Computed values

- AgMg$_2$InSe$_4$ in I$\bar{4}$2m, point defect $\mathrm{H_{i}}$: r2SCAN+rVV10 with HSE06 band edges free-to-bound emission linewidth at room temperature (hole capture in charge state -1) 0.46 eV
- AgBiCr$_2$O$_8$ in I$\bar{4}$, point defect $\mathrm{Cr_{i}}$: r2SCAN with HSE06 band edges (remark: further charges may be stable; By its imaginary polar vibration the perfect crystal would distort at 0 K, and these numbers are for the undistorted form) free-to-bound emission linewidth at room temperature (hole capture in charge state +2) 0.49 eV
- BeZnSi$_2$P$_4$ in I$\bar{4}$, point defect $\mathrm{As_{Si}}$, site 2d at 0 0.5 0.75: r2SCAN with HSE06 band edges free-to-bound emission linewidth at room temperature (hole capture in charge state 0) 0.25 eV
- Mg4Te3S in Pmn21, V on Mg's site, site 2a at 0 0.83 0.45: r2SCAN+rVV10 with HSE06 band edges luminescence band width at room temperature for capture of an electron by the defect with charge +1 0.35 eV
- Sr$_2$VN$_3$ in C2/c, point defect $\mathrm{Si_{V}}$: r2SCAN with HSE06 band edges (remark: further charges may be stable) luminescence band width at room temperature for capture of an electron by the defect with charge 0 0.44 eV
- Ba$_3$ZnNb$_2$O$_9$ in P$\bar{3}$m1, point defect $\mathrm{F_{O}}$, site 6i at 0.17 0.83 0.68: r2SCAN with HSE06 band edges (remark: further charges may be stable) free-to-bound emission linewidth at room temperature (hole capture in charge state 0) 0.64 eV
- GeS$_2$ in I$\bar{4}$2d, point defect $\mathrm{N_{S}}$: r2SCAN with HSE06 band edges luminescence band width at room temperature for capture of an electron by the defect with charge 0 0.47 eV
- trigonal K$_2$GeF$_6$, point defect $\mathrm{Ga_{Ge}}$: r2SCAN with HSE06 band edges (remark: further charges may be stable) luminescence band width at room temperature for capture of an electron by the defect with charge 0 1.03 eV
- ZrNBr in R-3m, Se on Br's site: r2SCAN+rVV10 with HSE06 band edges (remark: further charges may be stable) luminescence band width at room temperature for capture of an electron by the defect with charge 0 0.45 eV
- Mg3Se2S in Cc, Fe on Mg's site, site 4a at 0.0 0.24 0.51: r2SCAN+rVV10 with HSE06 band edges luminescence band width at room temperature for capture of an electron by the defect with charge +1 0.35 eV
- BaSrMgSi$_2$O$_7$ in P2$_1$, point defect $\mathrm{Al_{Si}}$, site 2a at 0.46 0.2 0.88: r2SCAN with HSE06 band edges luminescence band width at room temperature for capture of an electron by the defect with charge 0 0.73 eV
- SrTiO$_3$ in Imma, point defect $\mathrm{N_{O}}$, site 8g at 0.25 0.51 0.25: r2SCAN with HSE06 band edges (remark: further charges may be stable; By its imaginary polar vibration the perfect crystal would distort at 0 K, and these numbers are for the undistorted form) luminescence band width at room temperature for capture of an electron by the defect with charge 0 0.66 eV